r2SCAN+rVV10 gives CsSrAsCl6 in P312 a cell volume V (9 atoms) of 319.7 Å³ and a volume per atom of 35.52 Å³.

HSEsol predicts that hexagonal chromium disilicide has a conventional cell volume (Z = 3) of 101.2 Å³.

r2SCAN gives monoclinic AuInSe2 in Cc a cell volume V of 446.1 Å³ and a number of formula units Z of 4.

rev-vdW-DF2 gives monoclinic Se3Sn4Te in Pm a cell volume V (8 atoms) of 228.9 Å³ and a volume per atom of 28.61 Å³.

r2SCAN+U gives orthorhombic MgNi4O8 in Imm2 a cell volume V of 263.4 Å³ and a number of formula units Z of 2.

PBEsol predicts that tetragonal Ag2GeMgTe4 in I-42m has a volume of the unit cell of 498.0 Å³ and a number of atoms in the cell of 16.

r2SCAN gives monoclinic F8H2PbPu in C2/m a conventional cell volume (24 atoms) of 344.6 Å³ and a volume per atom of 14.36 Å³.

SevenNet-l3i5+D3(BJ) (machine-learned potential) gives HfZrS2Se2 in Cm a volume of the conventional unit cell of 278.5 Å³ and a number of atoms in the cell of 12.

r2SCAN+rVV10 gives monoclinic Ga3InSe6 in Pc a unit-cell volume of 516.0 Å³ and a number of formula units Z of 2.

HSE06 predicts that tetragonal CrGa3 in I4/mmm (remark: not the ground state; doubtful) has a unit-cell volume of 259.7 Å³ and a number of atoms in the cell of 16.

PBEsol gives rhombohedral PSiTl in R3m a unit cell volume (hexagonal axes) of 438.5 Å³, a number of atoms in the cell of 18 and a volume per atom of 24.36 Å³.

r2SCAN+rVV10 predicts that Cu2MnTe2 in C2/m has a unit-cell volume of 466.6 Å³ and a number of formula units Z of 4.